amorphous HfSiO<sub>4</sub>, N at the O position by HSE (remark: this method failed its lab check; a learned potential made the glass) -> standard deviation over sites of the transition level above valence band (+1/0) 0.75 eV, standard deviation over sites of the transition level above valence band (0/-1) 0.18 eV, standard deviation over sites of the transition level above valence band (+1/-1) 0.41 eV
intermetallic Zr<sub>4</sub>Zn (I4/m) by r²SCAN -> log moment slope with log volume 3.29, hydrostatic bulk modulus 91.2 GPa
cadmium yttrium gallium oxide (CdY<sub>2</sub>GaO) (P4/mmm) by GGA-PBEsol -> density of states within about 0.2 eV of the Fermi level 0.454 states/eV per atom, shear modulus (Hill average) 45.97 GPa, Young's modulus (Hill average) 116.6 GPa, elastic constant C11 189.4 GPa, elastic constant C12 44.77 GPa, elastic constant C13 41.32 GPa
amorphous Si5Te50S45 by r2SCAN+rVV10 (remark: a learned potential made the glass) -> harmonic heat capacity (500 K) 0.304 J/(g K), harmonic heat capacity (600 K) 0.307 J/(g K)
R-3m LiRhO2(0001) on I-42d CuInS2(101) by r2SCAN+rVV10 with HSE06 band edges -> valence offset (film less substrate) -0.222 eV, conduction offset (film less substrate) 1.97 eV
BiPS<sub>4</sub> (Ibca), S antisite on the Bi site, site 8e at 0 0.25 0.11 by HSE -> transition level above valence band (+1/-1) 0.72 eV, transition level below conduction band (+1/-1) 1.57 eV
silver cadmium titanium sulfide (Ag<sub>2</sub>CdTiS<sub>4</sub>) (I-42m) by r2SCAN+SOC -> valence spin splitting 14 meV, valence spin splitting coefficient α 0.22 eV Å, conduction spin splitting 0.00 meV
chalcopyrite CuBS<sub>2</sub> by HSE -> formation energy -0.46 eV per atom
Rb2HfCl6 (P-3m1) by GGA-PBEsol -> shear modulus (Hill average) 4.88 GPa, Young's modulus (Hill average) 13.05 GPa, elastic constant C11 32.12 GPa, elastic constant C12 10.37 GPa, elastic constant C13 4.63 GPa
thallium silver plutonium oxide (Tl<sub>2</sub>AgPu<sub>3</sub>O<sub>12</sub>) (C2/m) by r²SCAN -> net magnetic moment 0.06 μB per atom
intermetallic TiNiZnIn (F-43m) by r²SCAN -> absorption of a small sphere in water (400 to 700 nm) 11 μm²/μm³, absorption of a small sphere in water (700 to 1350 nm) 5.9 μm²/μm³
copper manganese plutonium oxide (CuMnPu<sub>2</sub>O<sub>8</sub>) (Cmmm) by r²SCAN -> sizes of spin moments (with spin-orbit coupling, Cu) 0.66 μB, sizes of spin moments (with spin-orbit coupling, Mn) 3.06 μB, sizes of spin moments (with spin-orbit coupling, Pu) 2.38 μB, net spin moment (with spin-orbit coupling) 7.75 μB per formula unit
SrPt2AlSi (I-4m2) by r²SCAN -> formation energy -0.99 eV per atom
silver zinc fluoride (AgZn<sub>2</sub>F<sub>5</sub>) (Cmcm) by r²SCAN -> shear modulus 21 GPa, Young's modulus 58 GPa
MoNiIr (Imm2) by r²SCAN -> interband ε2 (3 eV) 30, interband ε2 (5 eV) 11
Ba<sub>3</sub>MgTaNbO<sub>9</sub> (P3m1) by HSE -> computed least direct gap 4.73 eV